First-principles data

Calculations on the 119Sn Mössbauer resonance in tetragonal Rh4 Sn1 Ti1 Zn2 (P4/mmm) with r²SCAN yield a δ(Sn) relative to CaSnO3 or SnO2 of 1.26 mm/s, a QS(Sn) of 0.07 mm/s, an electric field gradient (EFG) V_zz at tin nuclei of -0.85 ×10²¹ V/m² and an asymmetry parameter η of the Sn EFG tensor of 0.00. With r2SCAN+rVV10, we obtain for the 119Sn Mössbauer resonance in hexagonal tin monosulfide (SnS) (P63mc) a δ(Sn) relative to CaSnO3 or SnO2 of 3.28 mm/s, a QS(Sn) of 0.98 mm/s, an electric field gradient (EFG) V_zz at tin nuclei of -11.8 ×10²¹ V/m² and an asymmetry parameter η of the Sn EFG tensor of 0.00. With r²SCAN, we obtain for the 119Sn Mössbauer resonance in orthorhombic Ba1 In4 Sn2 (Cmmm) a δ(Sn) relative to CaSnO3 or SnO2 of 2.33 mm/s, a QS(Sn) of -0.48 mm/s, an electric field gradient (EFG) V_zz at tin nuclei of 5.48 ×10²¹ V/m² and an asymmetry parameter η of the Sn EFG tensor of 0.59. With r²SCAN, we obtain for the 119Sn Mössbauer spectrum of Mg4PdSn (C2/c) a δ(Sn) relative to CaSnO3 or SnO2 of 2.15 mm/s, a QS(Sn) of 0.77 mm/s, an electric field gradient (EFG) V_zz at tin nuclei of -8.49 ×10²¹ V/m² and an asymmetry parameter η of the Sn EFG tensor of 0.77. Calculations on the 119Sn Mössbauer resonance in cubic Co1 Hf1 Rh1 Sn1 (F-43m) with r²SCAN yield a δ(Sn) relative to CaSnO3 or SnO2 of 1.18 mm/s and a QS(Sn) of 0.00 mm/s. With r²SCAN, we obtain for the 119Sn Mössbauer resonance in monoclinic Ca2 Hf1 O6 Sn1 (P21/c) a δ(Sn) relative to CaSnO3 or SnO2 of 0.05 mm/s, a QS(Sn) of -0.16 mm/s, an electric field gradient (EFG) V_zz at tin nuclei of 1.74 ×10²¹ V/m² and an asymmetry parameter η of the Sn EFG tensor of 0.80. With r²SCAN, we obtain for the 119Sn Mössbauer resonance in hexagonal La5 Ru1 Sn3 (P63/mcm) a δ(Sn) relative to CaSnO3 or SnO2 of 1.99 mm/s, a QS(Sn) of -1.31 mm/s, an electric field gradient (EFG) V_zz at tin nuclei of 14.9 ×10²¹ V/m² and an asymmetry parameter η of the Sn EFG tensor of 0.64. Calculations on the 119Sn Mössbauer resonance in rhombohedral Br6 K4 Sn1 (R-3c) with r2SCAN+rVV10 yield a δ(Sn) relative to CaSnO3 or SnO2 of 4.23 mm/s, a QS(Sn) of 0.05 mm/s, an electric field gradient (EFG) V_zz at tin nuclei of -0.66 ×10²¹ V/m² and an asymmetry parameter η of the Sn EFG tensor of 0.00. Calculations on the 119Sn Mössbauer spectrum of Zn3Ga3Sn (P63/mmc) with r²SCAN yield a δ(Sn) relative to CaSnO3 or SnO2 of 2.52 mm/s and a QS(Sn) of 0.14 mm/s. Calculations on the 119Sn Mössbauer resonance in orthorhombic Rh1 Sn1 Y1 (Pnma) with r²SCAN yield a δ(Sn) relative to CaSnO3 or SnO2 of 1.64 mm/s, a QS(Sn) of -0.66 mm/s, an electric field gradient (EFG) V_zz at tin nuclei of 7.82 ×10²¹ V/m² and an asymmetry parameter η of the Sn EFG tensor of 0.27. With r2SCAN+rVV10, we obtain for the 119Sn Mössbauer spectrum of Rb2SnIBr5 (I4mm) a δ(Sn) relative to CaSnO3 or SnO2 of 1.10 mm/s, a QS(Sn) of 0.07 mm/s, an electric field gradient (EFG) V_zz at tin nuclei of -0.81 ×10²¹ V/m² and an asymmetry parameter η of the Sn EFG tensor of 0.00. Calculations on the 119Sn Mössbauer resonance in orthorhombic Ge1 La1 Sn1 (Cmcm) with r²SCAN yield a δ(Sn) relative to CaSnO3 or SnO2 of 2.40 mm/s, a QS(Sn) of 0.81 mm/s, an electric field gradient (EFG) V_zz at tin nuclei of -9.78 ×10²¹ V/m² and an asymmetry parameter η of the Sn EFG tensor of 0.10. With r2SCAN+rVV10, we obtain for the 119Sn Mössbauer resonance in monoclinic Cs4 Sn2 Te7 (C2/c) a δ(Sn) relative to CaSnO3 or SnO2 of 1.81 mm/s, a QS(Sn) of 0.97 mm/s, an electric field gradient (EFG) V_zz at tin nuclei of -10.3 ×10²¹ V/m² and an asymmetry parameter η of the Sn EFG tensor of 0.92. Calculations on the 119Sn Mössbauer resonance in monoclinic Mn1 O8 Sn2 Sr2 (C2/m) with r²SCAN yield a δ(Sn) relative to CaSnO3 or SnO2 of 0.28 mm/s, a QS(Sn) of -0.89 mm/s, an electric field gradient (EFG) V_zz at tin nuclei of 10.3 ×10²¹ V/m² and an asymmetry parameter η of the Sn EFG tensor of 0.52. Calculations on the 119Sn Mössbauer spectrum of La2SnSi2 (Cmmm) with r²SCAN yield a δ(Sn) relative to CaSnO3 or SnO2 of 2.28 mm/s, a QS(Sn) of 2.17 mm/s, an electric field gradient (EFG) V_zz at tin nuclei of -23.5 ×10²¹ V/m² and an asymmetry parameter η of the Sn EFG tensor of 0.85. Calculations on the 119Sn Mössbauer spectrum of Cs3U3SnS8 (R-3m) with r2SCAN+rVV10 yield a δ(Sn) relative to CaSnO3 or SnO2 of 3.97 mm/s, a QS(Sn) of 0.08 mm/s, an electric field gradient (EFG) V_zz at tin nuclei of -1.00 ×10²¹ V/m² and an asymmetry parameter η of the Sn EFG tensor of 0.00. With r²SCAN, we obtain for the 119Sn Mössbauer resonance in hexagonal La1 Pd2 Sn1 (P63/mmc) a δ(Sn) relative to CaSnO3 or SnO2 of 1.66 mm/s, a QS(Sn) of -0.84 mm/s, an electric field gradient (EFG) V_zz at tin nuclei of 10.1 ×10²¹ V/m² and an asymmetry parameter η of the Sn EFG tensor of 0.00. Calculations on the 119Sn Mössbauer resonance in orthorhombic Ge1 Sn1 Y1 (Cmcm) with r²SCAN yield a δ(Sn) relative to CaSnO3 or SnO2 of 2.09 mm/s, a QS(Sn) of 1.48 mm/s, an electric field gradient (EFG) V_zz at tin nuclei of -17.7 ×10²¹ V/m² and an asymmetry parameter η of the Sn EFG tensor of 0.17. Calculations on the 119Sn Mössbauer resonance in monoclinic Ba3 In4 Sn2 (C2/m) with r²SCAN yield a δ(Sn) relative to CaSnO3 or SnO2 of 1.94 mm/s, a QS(Sn) of 0.96 mm/s, an electric field gradient (EFG) V_zz at tin nuclei of -11.5 ×10²¹ V/m² and an asymmetry parameter η of the Sn EFG tensor of 0.16. With r2SCAN+rVV10, we obtain for the 119Sn Mössbauer resonance in orthorhombic Cl2 Mn1 O1 Sn1 (Cmcm) a δ(Sn) relative to CaSnO3 or SnO2 of 3.38 mm/s, a QS(Sn) of -1.57 mm/s, an electric field gradient (EFG) V_zz at tin nuclei of 17.2 ×10²¹ V/m² and an asymmetry parameter η of the Sn EFG tensor of 0.80. Calculations on the 119Sn Mössbauer resonance in cubic Ag1 Li2 Sn1 (F-43m) with r²SCAN yield a δ(Sn) relative to CaSnO3 or SnO2 of 1.84 mm/s and a QS(Sn) of 0.00 mm/s. Calculations on the 119Sn Mössbauer resonance in tetragonal Na4 Se4 Sn1 (P-421c) with r2SCAN+rVV10 yield a δ(Sn) relative to CaSnO3 or SnO2 of 1.48 mm/s, a QS(Sn) of -0.22 mm/s, an electric field gradient (EFG) V_zz at tin nuclei of 2.66 ×10²¹ V/m² and an asymmetry parameter η of the Sn EFG tensor of 0.00. Calculations on the 119Sn Mössbauer resonance in orthorhombic In1 Rh1 Ru1 Sn1 (Pmmm) with r²SCAN yield a δ(Sn) relative to CaSnO3 or SnO2 of 1.35 mm/s, a QS(Sn) of 0.47 mm/s, an electric field gradient (EFG) V_zz at tin nuclei of -5.53 ×10²¹ V/m² and an asymmetry parameter η of the Sn EFG tensor of 0.45. With r2SCAN+rVV10, we obtain for the 119Sn Mössbauer resonance in tetragonal Bi1 Hf1 Sn1 (P4/nmm) a δ(Sn) relative to CaSnO3 or SnO2 of 1.85 mm/s, a QS(Sn) of 1.66 mm/s, an electric field gradient (EFG) V_zz at tin nuclei of -20.0 ×10²¹ V/m² and an asymmetry parameter η of the Sn EFG tensor of 0.00. With r²SCAN, we obtain for the 119Sn Mössbauer resonance in orthorhombic Sn1 Ti2 V1 (Ama2) a δ(Sn) relative to CaSnO3 or SnO2 of 1.48 mm/s, a QS(Sn) of -0.22 mm/s, an electric field gradient (EFG) V_zz at tin nuclei of 2.67 ×10²¹ V/m² and an asymmetry parameter η of the Sn EFG tensor of 0.05. Calculations on the 119Sn Mössbauer resonance in orthorhombic Co2 Sn1 Ti2 (Cmmm) with r²SCAN yield a δ(Sn) relative to CaSnO3 or SnO2 of 1.81 mm/s, a QS(Sn) of 2.01 mm/s, an electric field gradient (EFG) V_zz at tin nuclei of -23.4 ×10²¹ V/m² and an asymmetry parameter η of the Sn EFG tensor of 0.44. With r²SCAN, we obtain for the 119Sn Mössbauer spectrum of SnSb3(PO4)4 (Pm) a δ(Sn) relative to CaSnO3 or SnO2 of 1.67 mm/s, a QS(Sn) of 0.92 mm/s, an electric field gradient (EFG) V_zz at tin nuclei of -10.8 ×10²¹ V/m² and an asymmetry parameter η of the Sn EFG tensor of 0.36. Calculations on the 119Sn Mössbauer resonance in hexagonal Ga1 Sn2 Zr6 (P-62m) with r²SCAN yield a δ(Sn) relative to CaSnO3 or SnO2 of 1.70 mm/s, a QS(Sn) of -0.93 mm/s, an electric field gradient (EFG) V_zz at tin nuclei of 11.2 ×10²¹ V/m² and an asymmetry parameter η of the Sn EFG tensor of 0.00. With r2SCAN+rVV10, we obtain for the 119Sn Mössbauer resonance in rhombohedral Bi1 In4 Se8 Sn1 (R3m) a δ(Sn) relative to CaSnO3 or SnO2 of 3.69 mm/s, a QS(Sn) of 0.12 mm/s, an electric field gradient (EFG) V_zz at tin nuclei of -1.47 ×10²¹ V/m² and an asymmetry parameter η of the Sn EFG tensor of 0.00. With r²SCAN, we obtain for the 119Sn Mössbauer resonance in monoclinic Ga2 Sn1 Sr8 (C2/m) a δ(Sn) relative to CaSnO3 or SnO2 of 1.98 mm/s, a QS(Sn) of -0.63 mm/s, an electric field gradient (EFG) V_zz at tin nuclei of 7.63 ×10²¹ V/m² and an asymmetry parameter η of the Sn EFG tensor of 0.03. With r²SCAN, we obtain for the 119Sn Mössbauer resonance in cubic Ba2 Hf1 O6 Sn1 (Fm-3m) a δ(Sn) relative to CaSnO3 or SnO2 of 0.04 mm/s and a QS(Sn) of 0.00 mm/s.